Q: What does r²SCAN+rVV10 give for W(111) (Pm-3n)/cubic ZrO2(111)?
A: The minimum atom–atom distance between film and substrate is 2.00 Å and the interface dipole Δ is 0.0724 eV.

Q: What does r²SCAN+rVV10 give for hexagonal Nb2GaC(0001)/rhombohedral Bi2Te2Se(0001)?
A: The minimum atom–atom distance between film and substrate is 2.77 Å and the interface dipole Δ is 0.399 eV.